PBEsol run on tetragonal ZrCrAl6 (P4/mmm, tetragonal) finished: unit cell volume = 125.8 Å³, number of atoms in the cell = 8
r2SCAN run on tetragonal TiMnPd6 (P4/mmm, tetragonal) finished: unit cell volume (8 atoms) = 119.0 Å³
PET-OMAD-S (machine-learned potential) run on half-Heusler LiCdAs (F-43m) finished: unit cell volume (12 atoms) = 242.3 Å³
PET-OMat-S (machine-learned potential) run on ilmenite cadmium metastannate (R-3, rhombohedral) finished: unit cell volume (hexagonal axes) = 408.4 Å³, number of formula units Z = 6, volume per atom = 13.61 Å³
PBEsol run on orthorhombic Rb2TiF5 (Immm, orthorhombic) finished: unit cell volume (16 atoms) = 295.3 Å³, volume per atom = 18.45 Å³
PBE run on Cd3ZnS4 (P3m1) finished: unit cell volume (8 atoms) = 198.2 Å³
PBE run on cubic LiCdF3 (Pm-3m, cubic) finished: unit cell volume = 86.13 Å³, number of formula units Z = 1
r2SCAN run on rhombohedral Mg4Zn4S5Se3 (R3m, rhombohedral) finished: unit cell volume (hexagonal axes) = 1071 Å³, number of formula units Z = 3
revTPSS run on hexagonal Ca3SeC3 (P-6m2, hexagonal) finished: unit cell volume (Z = 1) = 133.8 Å³
PBEsol run on cubic Zr6NiZn (Pm-3, cubic) finished: unit cell volume (8 atoms) = 154.5 Å³
rVV10 run on rhombohedral SnGe4SeTe4 (R3m, rhombohedral) finished: unit cell volume (hexagonal axes) = 879.9 Å³, number of atoms in the cell = 30
PBEsol run on η-Cu2In finished: unit cell volume = 89.47 Å³, number of formula units Z = 2
r2SCAN run on hexagonal La3MnGaS7 (P63, hexagonal) (remark: not the ground state) finished: unit cell volume = 556.1 Å³, number of formula units Z = 2
r2SCAN run on monoclinic K3TlLa2O6 (C2/m, monoclinic) finished: unit cell volume = 423.8 Å³, number of formula units Z = 2, volume per atom = 17.66 Å³
LDA run on rhombohedral VCrF6 (R-3, rhombohedral) finished: unit cell volume (hexagonal axes) = 256.9 Å³, number of atoms in the cell = 24
PET-OMAD-S (machine-learned potential) run on cubic GeHfO3 (Pm-3m, cubic) finished: unit cell volume (5 atoms) = 66.70 Å³
r²SCAN+rVV10 run on MoBr3 (Pmmn) finished: unit cell volume (Z = 4) = 453.9 Å³
PBE run on monoclinic RuCo2NiSi8 (Cm, monoclinic) finished: unit cell volume (Z = 2) = 328.4 Å³, volume per atom = 13.68 Å³
PBE run on triclinic BeMnFeNi (P1, triclinic) finished: unit cell volume = 166.9 Å³, number of atoms in the cell = 16, volume per atom = 10.43 Å³
PBEsol run on monoclinic Mg2HfO4 (C2/m, monoclinic) finished: unit cell volume (Z = 2) = 177.2 Å³
r2SCAN run on tetragonal Cs2CoCl5F (I4mm, tetragonal) finished: unit cell volume (Z = 2) = 517.5 Å³
MACE-MPA-0 (machine-learned potential) run on LaZrPd6 (P4/mmm) finished: unit cell volume (Z = 1) = 141.6 Å³, volume per atom = 17.70 Å³
rev-vdW-DF2 run on rhombohedral gallium monosulfide (R3m, rhombohedral) finished: unit cell volume (hexagonal axes, 12 atoms) = 260.3 Å³
r²SCAN+D4 run on rhombohedral trithorium tetranitride (R-3m, rhombohedral) finished: unit cell volume (hexagonal axes) = 354.1 Å³, number of atoms in the cell = 21